hafnium titanate (HfTiO4) (space group P-1, No. 2), vanadium replacing Hf
functional: HSE06
remark: further charges may be stable
donor level (0/+) above E_v: 2.02 eV
donor level (0/+) below E_c: 2.93 eV
acceptor level (-/0) above E_v: 2.52 eV
acceptor level (-/0) below E_c: 2.43 eV
double acceptor level (2-/-) above E_v: 4.09 eV
double acceptor level (2-/-) below E_c: 0.87 eV

cation-ordered wurtzite Zn3WN4, W interstitial
functional: HSE06
transition level (5+/6+) above E_v: 0.15 eV
transition level (5+/6+) below E_c: 3.69 eV
transition level (3+/4+) above E_v: 1.53 eV
transition level (3+/4+) below E_c: 2.32 eV

HgZnTe2 (mercury zinc telluride) (space group P-4m2, No. 115), Al replacing Zn
functional: HSE06
donor level (0/+) above E_v: 0.97 eV
donor level (0/+) below E_c: 0.00 eV

CaGeO3 (space group P-1), Ge on Ca's site, site 2i at 0.07 0.43 0.17
functional: HSE06
remark: further charges may be stable
transition level (0/2+) above E_v: 3.31 eV
transition level (0/2+) below E_c: 1.92 eV

HfZr3O8 (hafnium zirconium oxide) (space group P1, No. 1), Al replacing Zr, 1a site at (0.53, 1.0, 0.5)
functional: HSE06
transition level (-/+) above E_v: 1.38 eV
transition level (-/+) below E_c: 4.18 eV

Si2Se3S (space group Cm, No. 8), Fe replacing Si
functional: HSE06
acceptor level (-/0) above E_v: 0.77 eV
acceptor level (-/0) below E_c: 2.12 eV
double acceptor level (2-/-) above E_v: 2.82 eV
double acceptor level (2-/-) below E_c: 0.08 eV

alpha-aluminium oxide, defect pair of Hf replacing Al and N replacing O
functional: HSE06
double acceptor level (2-/-) above E_v: 7.77 eV
double acceptor level (2-/-) below E_c: 0.33 eV

SrSi7N10 (space group Pc, No. 7), S replacing N, 2a site at (0.2, 0.16, 0.33)
functional: HSE06
transition level (-/+) above E_v: 3.61 eV
transition level (-/+) below E_c: 1.71 eV

Y3ScO6 (yttrium scandium oxide) (space group R-3, No. 148), Zr replacing Sc, Wyckoff position 3b at (0, 0, 0.5)
functional: HSE06
donor level (0/+) above E_v: 5.33 eV
donor level (0/+) below E_c: 0.86 eV
acceptor level (-/0) above E_v: 5.51 eV
acceptor level (-/0) below E_c: 0.68 eV
double acceptor level (2-/-) above E_v: 6.01 eV
double acceptor level (2-/-) below E_c: 0.18 eV

SnGeS3 (space group P21/c), Al on Ge's site
functional: HSE06
remark: further charges may be stable
acceptor level (-/0) above E_v: 0.08 eV
acceptor level (-/0) below E_c: 2.09 eV

Sc2In4O9 (scandium indium oxide) (space group P-3c1, No. 165), O vacancy, 12g site at (0.04, 0.36, 0.92)
functional: DD-RSH-CAM
remark: further charges may be stable
double donor level (+/2+) above E_v: 3.51 eV
double donor level (+/2+) below E_c: 1.54 eV
donor level (0/+) above E_v: 3.65 eV
donor level (0/+) below E_c: 1.40 eV

Er2MgSe4 (erbium magnesium selenide) (space group Fd-3m, No. 227), Li replacing Mg
functional: r2SCAN+rVV10 with HSE06 band edges
remark: further charges may be stable; 4f levels left out
acceptor level (-/0) above E_v: 0.22 eV
acceptor level (-/0) below E_c: 1.97 eV